Au₂HfTe₃ (C2/m, no. 12), holes by r2SCAN + SOC (remark: The undoped crystal's own electrons and holes change the coefficient by 10 μV/K or more up to 10¹⁹ per cm³ at 600 K and up to 10²⁰ at 900 K, and the second set's often at heavier doping and lower temperature too. Those values, of which some even have their sign reversed, hang on the gap, and on giving electrons and holes the same relaxation time. r2SCAN usually makes a gap too narrow. HSE06 gives these bands a gap of 0.71 eV) => thermoelectric power (TEP) at 600 K with doping of 1e+18 per cubic centimetre 20 uV/K, thermoelectric power (TEP) at 600 K with doping of 1e+19 per cubic centimetre 349 uV/K, thermoelectric power (TEP) at 600 K with doping of 1e+20 per cubic centimetre 237 uV/K, thermoelectric power (TEP) at 600 K with doping of 1e+21 per cubic centimetre 83 uV/K
Mo₄Nb₃W₂ (P-3m1, no. 164), (0001)-oriented surface by RPBE (remark: on (0001), C next to Mo, Nb and W, O to Mo and Nb) => dissociation barrier of adsorbed CO (RPBE) 0.98 eV, RPBE transition-state energy for CO dissociation -0.90 eV, DFT-RPBE energy of side-by-side CO dissociation products -2.36 eV